First-principles data

When GeBi2Se2Te2 [R-3m] is calculated with PBEsol, the cell volume V (hexagonal axes) is 576.5 Å³, the number of atoms in the cell is 21 and the volume per atom is 27.45 Å³.

When RaPuS3 [Pnma] is calculated with r2SCAN+rVV10, the unit cell volume (20 atoms) is 565.6 Å³.

When PbCd4Se2Te3 [I-4m2] is calculated with r2SCAN, the cell volume (Z = 2) is 695.9 Å³ and the volume per atom is 34.79 Å³.

We ran GFN1-xTB (tight binding) on W3NbS4Se4 [P-6m2] and found that its unit cell volume (Z = 1) is 211.6 Å³.

When Pt9Ga2Sn [P-3m1] is calculated with PBEsol, the cell volume V is 182.1 Å³ and the number of formula units Z is 1.

We ran r2SCAN+rVV10 on CsTlB2I8 [R-3] and found that its conventional cell volume (hexagonal axes) is 1408 Å³, its number of atoms in the cell is 36 and its volume per atom is 39.11 Å³.

We ran r2SCAN on příbramite (copper antimony diselenide) [Pnma] and found that its unit-cell volume is 390.1 Å³ and its number of atoms in the cell is 16.

When Be2Cd2Se3Te [C2] is calculated with PBEsol, the unit cell volume is 369.3 Å³, the number of formula units Z is 2 and the volume per atom is 23.08 Å³.

We ran PBEsol on CoRuAl [I4mm] and found that its unit cell volume is 74.15 Å³ and its number of formula units Z is 2.

We ran PET-OMAD-S (machine-learned potential) on TaNbC [P3m1] and found that its unit-cell volume (Z = 1) is 41.14 Å³ and its volume per atom is 13.71 Å³.

We ran r2SCAN on RbScZnBr6 [P312] and found that its volume of the unit cell (Z = 1) is 312.0 Å³ and its volume per atom is 34.66 Å³.

We ran r2SCAN+U+rVV10 on CrF3·9H2O [R3] and found that its volume of the unit cell (hexagonal axes) is 800.7 Å³, its number of atoms in the cell is 93 and its volume per atom is 8.610 Å³.

We ran HSE06 on AgB3O5 [Pna2_1] and found that its unit cell volume is 381.2 Å³ and its number of formula units Z is 4.

When ThTiBr8 [I-4] is calculated with r2SCAN+rVV10, the cell volume V is 676.8 Å³ and the number of formula units Z is 2.

When CdI2-type hafnium diselenide is calculated with LDA, the conventional cell volume (Z = 1) is 69.35 Å³ and the volume per atom is 23.12 Å³.

When HfGe2 [Fddd] is calculated with r2SCAN+SOC, the unit-cell volume (24 atoms) is 421.7 Å³ and the volume per atom is 17.57 Å³.

When NaCl-type tin arsenide is calculated with LDA, the cell volume (8 atoms) is 181.9 Å³.

We ran MACE-MPA-0 (machine-learned potential) on Hf2SnO6 [P-3m1] and found that its cell volume (9 atoms) is 98.78 Å³ and its volume per atom is 10.98 Å³.

When BaLa3Te4 [R-3m] is calculated with r2SCAN+rVV10, the volume of the unit cell (hexagonal axes, 24 atoms) is 855.8 Å³.

We ran BLYP on Cs5P5Se12 [P-4] and found that its unit cell volume (Z = 2) is 1799 Å³.

We ran r2SCAN on GdBiV5O14(PO4) [P1] and found that its unit cell volume is 372.3 Å³, its number of formula units Z is 1 and its volume per atom is 14.32 Å³.

When InIrSe3 [R-3] is calculated with r2SCAN, the cell volume V (hexagonal axes, 30 atoms) is 672.6 Å³ and the volume per atom is 22.42 Å³.

We ran LDA on ordered GaP0.25Sb0.75 [Cmmm] and found that its unit-cell volume (16 atoms) is 335.5 Å³.

When PbZrSe3 [Pnma] is calculated with r2SCAN, the cell volume V is 530.4 Å³ and the number of formula units Z is 4.